Calculations on conduction electrons in SnGeTe₂ (R-3m) with HSE06 + SOC yield a highest power factor over relaxation time (with a coefficient of at least 100 microvolt per K, 300 K) of 16 ×10¹⁰ W/(m K² s).
Calculations on conduction electrons in Tl₂PbCr₂O₈ (thallium lead chromium oxide) (R-3m) with HSE06 + SOC yield a highest power factor over relaxation time (300 K) of 7.7 ×10¹⁰ W/(m K² s), a highest power factor over relaxation time (600 K) of 15 ×10¹⁰ W/(m K² s) and a highest power factor over relaxation time (900 K) of 23 ×10¹⁰ W/(m K² s).
With HSE06 + SOC, we obtain for valence-band holes in CdZn₄Se₅ (cadmium zinc selenide) (R3m) a highest power factor over relaxation time (with a coefficient of at least 100 microvolt per K, 600 K) of 6.7 ×10¹⁰ W/(m K² s).
With HSE06 + SOC, we obtain for holes in BaAu2P4 (Fddd) a highest power factor over relaxation time (300 K) of 18 ×10¹⁰ W/(m K² s), a highest power factor over relaxation time (600 K) of 35 ×10¹⁰ W/(m K² s) and a highest power factor over relaxation time (900 K) of 52 ×10¹⁰ W/(m K² s).
Calculations on conduction electrons in Zn(NH₃)CO₃ (Pna2₁) with r2SCAN + SOC yield a highest power factor over relaxation time (600 K) of 9.1 ×10¹⁰ W/(m K² s) and a highest power factor over relaxation time (900 K) of 17 ×10¹⁰ W/(m K² s).
Calculations on conduction electrons in samarium orthoniobate (SmNbO₄) (C2/c) with r2SCAN + SOC yield a highest power factor over relaxation time (300 K) of 17 ×10¹⁰ W/(m K² s), a highest power factor over relaxation time (600 K) of 37 ×10¹⁰ W/(m K² s) and a highest power factor over relaxation time (900 K) of 45 ×10¹⁰ W/(m K² s).
Calculations on valence-band holes in Ta₃Sb(PO₄)₆ (R3) with r2SCAN + SOC (remark: The holes are so heavy that they may hop rather than move in bands, which the calculation assumes) yield a highest power factor over relaxation time (300 K) of 3.4 ×10¹⁰ W/(m K² s), a highest power factor over relaxation time (600 K) of 2.0 ×10¹⁰ W/(m K² s) and a highest power factor over relaxation time (900 K) of 1.3 ×10¹⁰ W/(m K² s).
With r2SCAN + SOC, we obtain for conduction electrons in Cu₂ZrS₃ (copper zirconium sulfide) (C2/m) (remark: The undoped crystal's own electrons and holes change the coefficient by 10 μV/K or more up to 10¹⁸ per cm³ at 600 K and up to 10¹⁹ at 900 K, and the second set's often at heavier doping and lower temperature too. Those values hang on the gap, and on giving electrons and holes the same relaxation time. r2SCAN usually makes a gap too narrow) a highest power factor over relaxation time (with a coefficient of at least 100 microvolt per K, 300 K) of 5.8 ×10¹⁰ W/(m K² s).
Calculations on conduction electrons in Be₂GeSiAs₄ (I-4) with r2SCAN + SOC (remark: The undoped crystal's own electrons and holes change the coefficient by 10 μV/K or more up to 10¹⁸ per cm³ at 900 K, and the second set's often at heavier doping and lower temperature too. Those values hang on the gap, and on giving electrons and holes the same relaxation time. r2SCAN usually makes a gap too narrow. HSE06 gives these bands a gap of 1.15 eV) yield a highest power factor over relaxation time (with a coefficient of at least 100 microvolt per K, 300 K) of 2.2 ×10¹⁰ W/(m K² s) and a highest power factor over relaxation time (with a coefficient of at least 100 microvolt per K, 600 K) of 6.1 ×10¹⁰ W/(m K² s).
Calculations on conduction electrons in CdAl₄Sb₄S (R3m) with HSE06 + SOC yield a highest power factor over relaxation time (with a coefficient of at least 100 microvolt per K, 300 K) of 1.7 ×10¹⁰ W/(m K² s) and a highest power factor over relaxation time (with a coefficient of at least 100 microvolt per K, 600 K) of 4.3 ×10¹⁰ W/(m K² s).
With HSE06 + SOC, we obtain for holes in K2TeCl6 (P21/c) a highest power factor over relaxation time (300 K) of 11 ×10¹⁰ W/(m K² s), a highest power factor over relaxation time (600 K) of 15 ×10¹⁰ W/(m K² s) and a highest power factor over relaxation time (900 K) of 15 ×10¹⁰ W/(m K² s).
Calculations on conduction electrons in Zr₂SeS₃ (Pmn2₁) with HSE06 + SOC yield a highest power factor over relaxation time (300 K) of 27 ×10¹⁰ W/(m K² s), a highest power factor over relaxation time (600 K) of 69 ×10¹⁰ W/(m K² s) and a highest power factor over relaxation time (900 K) of 100 ×10¹⁰ W/(m K² s).
With HSE06 + SOC, we obtain for conduction electrons in Ba₂Sc₂O₅ (barium scandium oxide) (P4/mmm) a highest power factor over relaxation time (300 K) of 3.5 ×10¹⁰ W/(m K² s), a highest power factor over relaxation time (600 K) of 9.7 ×10¹⁰ W/(m K² s) and a highest power factor over relaxation time (900 K) of 17 ×10¹⁰ W/(m K² s).
Calculations on conduction electrons in majindeite (Mg₂Mo₃O₈) with HSE06 + SOC yield a highest power factor over relaxation time (300 K) of 15 ×10¹⁰ W/(m K² s), a highest power factor over relaxation time (600 K) of 24 ×10¹⁰ W/(m K² s) and a highest power factor over relaxation time (900 K) of 25 ×10¹⁰ W/(m K² s).
With HSE06 + SOC, we obtain for conduction electrons in HgCd₂S₃ (mercury cadmium sulfide) (Cmc2₁) a highest power factor over relaxation time (300 K) of 1.5 ×10¹⁰ W/(m K² s), a highest power factor over relaxation time (600 K) of 4.1 ×10¹⁰ W/(m K² s) and a highest power factor over relaxation time (900 K) of 7.4 ×10¹⁰ W/(m K² s).
Calculations on conduction electrons in YGeF₇ (P2₁) with HSE06 + SOC yield a highest power factor over relaxation time (300 K) of 3.5 ×10¹⁰ W/(m K² s), a highest power factor over relaxation time (600 K) of 8.9 ×10¹⁰ W/(m K² s) and a highest power factor over relaxation time (900 K) of 14 ×10¹⁰ W/(m K² s).
Calculations on valence-band holes in Rb₂KRhF₆ (rubidium potassium rhodium fluoride) (Fm-3m) with r2SCAN + SOC (remark: The holes are so heavy that they may hop rather than move in bands, which the calculation assumes) yield a highest power factor over relaxation time (300 K) of 1.8 ×10¹⁰ W/(m K² s), a highest power factor over relaxation time (600 K) of 1.3 ×10¹⁰ W/(m K² s) and a highest power factor over relaxation time (900 K) of 1.2 ×10¹⁰ W/(m K² s).
Calculations on valence-band holes in Ba₂CaIn₂As₄ (barium calcium indium arsenide) (C2/m) with r2SCAN + SOC (remark: The undoped crystal's own electrons and holes change the coefficient by 10 μV/K or more up to 10¹⁹ per cm³ at 600 K and up to 10¹⁹ at 900 K, and the second set's often at heavier doping and lower temperature too. Those values, of which some even have their sign reversed, hang on the gap, and on giving electrons and holes the same relaxation time. r2SCAN usually makes a gap too narrow. HSE06 gives these bands a gap of 0.76 eV) yield a highest power factor over relaxation time (300 K) of 14 ×10¹⁰ W/(m K² s), a highest power factor over relaxation time (600 K) of 30 ×10¹⁰ W/(m K² s) and a highest power factor over relaxation time (900 K) of 43 ×10¹⁰ W/(m K² s).
With HSE06 + SOC, we obtain for valence-band holes in Ca₁₁Al₁₄O₃₂ (calcium aluminum oxide) (C2) (remark: The holes are so heavy that they may hop rather than move in bands, which the calculation assumes) a highest power factor over relaxation time (300 K) of 0.21 ×10¹⁰ W/(m K² s), a highest power factor over relaxation time (600 K) of 0.12 ×10¹⁰ W/(m K² s) and a highest power factor over relaxation time (900 K) of 0.18 ×10¹⁰ W/(m K² s).
Calculations on valence-band holes in Ga₂GeTe (I-42d) with r2SCAN + SOC (remark: The undoped crystal's own electrons and holes change the coefficient by 10 μV/K or more up to 10¹⁸ per cm³ at 900 K, and the second set's often at heavier doping and lower temperature too. Those values hang on the gap, and on giving electrons and holes the same relaxation time. r2SCAN usually makes a gap too narrow. HSE06 gives these bands a gap of 1.00 eV) yield a highest power factor over relaxation time (300 K) of 6.7 ×10¹⁰ W/(m K² s), a highest power factor over relaxation time (600 K) of 24 ×10¹⁰ W/(m K² s) and a highest power factor over relaxation time (900 K) of 49 ×10¹⁰ W/(m K² s).
Calculations on conduction electrons in cristobalite-type boron arsenate with r2SCAN + SOC yield a highest power factor over relaxation time (300 K) of 3.3 ×10¹⁰ W/(m K² s), a highest power factor over relaxation time (600 K) of 8.8 ×10¹⁰ W/(m K² s) and a highest power factor over relaxation time (900 K) of 15 ×10¹⁰ W/(m K² s).
With HSE06 + SOC, we obtain for conduction electrons in Sr₂GeS₄ (P2₁/m) a highest power factor over relaxation time (300 K) of 7.2 ×10¹⁰ W/(m K² s), a highest power factor over relaxation time (600 K) of 19 ×10¹⁰ W/(m K² s) and a highest power factor over relaxation time (900 K) of 32 ×10¹⁰ W/(m K² s).
Calculations on valence-band holes in rocksalt erbium monoarsenide with HSE06 yield a highest power factor over relaxation time (300 K) of 1.8 ×10¹⁰ W/(m K² s), a highest power factor over relaxation time (600 K) of 5.5 ×10¹⁰ W/(m K² s) and a highest power factor over relaxation time (900 K) of 9.8 ×10¹⁰ W/(m K² s).
With HSE06 + SOC, we obtain for valence-band holes in OsSbTe (P2₁/c) a highest power factor over relaxation time (300 K) of 15 ×10¹⁰ W/(m K² s), a highest power factor over relaxation time (600 K) of 34 ×10¹⁰ W/(m K² s) and a highest power factor over relaxation time (900 K) of 42 ×10¹⁰ W/(m K² s).